GGA-PBE run on HfSiSe (P4/nmm) finished: cell volume V = 110.9 Å³, number of formula units Z = 2